Within DFT-r2SCAN, CuRhGeS4 [Imma] (at 600 K) is found to have a cutoff frequency for 50% of the phonon heat transport in 100 nm grains of 70 cm⁻¹ and a cutoff frequency for 90% of the phonon heat transport in 100 nm grains of 156 cm⁻¹.

Within DFT-r2SCAN, tetragonal LiBeAs [P4/nmm, no. 129] (at a temperature of 300 K) is found to have a cutoff frequency for 50% of the phonon heat transport in 100 nm grains of 110 cm⁻¹ and a cutoff frequency for 90% of the phonon heat transport in 100 nm grains of 178 cm⁻¹.

triclinic Li4WO5 [P-1, no. 2] (at a temperature of 300 K) was studied in DFT-r2SCAN, where its cutoff frequency for 50% of the phonon heat transport in 100 nm grains equals 67 cm⁻¹ and its cutoff frequency for 90% of the phonon heat transport in 100 nm grains equals 410 cm⁻¹.

Within r2SCAN+U, trigonal MnAs2O6 [P-31m, no. 162] (at a temperature of 300 K) is found to have a cutoff frequency for 50% of the phonon heat transport in 100 nm grains of 119 cm⁻¹ and a cutoff frequency for 90% of the phonon heat transport in 100 nm grains of 392 cm⁻¹.

monoclinic CaW2O6 [C2/m, no. 12] (at a temperature of 300 K) was studied in r2SCAN+U, where its cutoff frequency for 50% of the phonon heat transport in 100 nm grains equals 79 cm⁻¹ and its cutoff frequency for 90% of the phonon heat transport in 100 nm grains equals 265 cm⁻¹.

hexagonal Ga(IO3)3 [P63, no. 173] (at a temperature of 300 K) was studied in DFT-r2SCAN, where its cutoff frequency for 50% of the phonon heat transport in 100 nm grains equals 42 cm⁻¹ and its cutoff frequency for 90% of the phonon heat transport in 100 nm grains equals 133 cm⁻¹.

tetragonal GdOBr [P4/nmm, no. 129] (at a temperature of 300 K) was studied in r2SCAN+rVV10, where its cutoff frequency for 50% of the phonon heat transport in 100 nm grains equals 80 cm⁻¹ and its cutoff frequency for 90% of the phonon heat transport in 100 nm grains equals 413 cm⁻¹.

orthorhombic CuMgO2 [Cmme, no. 67] (at a temperature of 300 K) was studied in DFT-r2SCAN, where its cutoff frequency for 50% of the phonon heat transport in 100 nm grains equals 145 cm⁻¹ and its cutoff frequency for 90% of the phonon heat transport in 100 nm grains equals 350 cm⁻¹.